Computed values

MgGaNOF6 in Ima2 by derived from G₀W₀@HSE06 → widening of HSE06's gap by G0W0 3.80 eV